Computed values

Co2 Si2 Zr1 (I4/mmm, #139) by PBEsol → unit cell volume 131.5 Å³, number of formula units Z 2
As1 Ga4 N1 P2 (I-42m, #121) by GFN1-xTB (tight binding) → unit-cell volume 320.5 Å³, number of atoms in the cell 16, volume per atom 20.03 Å³
Al1 Ga1 Hf1 (P-6m2, #187) by PET-OMAD-S (machine-learned potential) → unit cell volume (3 atoms) 50.93 Å³
Ge3HfNb2O9 (P4mm) by rVV10 → volume of the unit cell (Z = 1) 207.5 Å³
Ag2 Be1 Se4 Sn1 (I-42m, #121) by r²SCAN+rVV10 → volume of the conventional unit cell (16 atoms) 385.3 Å³
Au1 Se2 (P2/c, #13) by optB86b-vdW → volume of the unit cell 267.6 Å³, number of formula units Z 4
Sb1 Sc1 Se1 Te2 (R3m, #160) by optB88-vdW → cell volume (hexagonal axes, Z = 3) 442.1 Å³, volume per atom 29.47 Å³
Ba1 Mg1 Sr2 Te4 (Imma, #74) by HSE06 → cell volume 1164 Å³, number of formula units Z 4
Cu1 Ta2 W2 (I4/mmm, #139) by SOGGA11 → unit-cell volume 165.4 Å³, number of atoms in the cell 10
B6 Nb2 Y1 (P6/mmm, #191) by r2SCAN → unit cell volume (9 atoms) 90.04 Å³
ordered Ti1.5Zr1.5MoC4 (P3m1, #156) by PBEsol → unit cell volume (16 atoms) 222.2 Å³
Ca2V2O6F (P1) by PBE+U → volume of the unit cell 261.8 Å³, number of atoms in the cell 22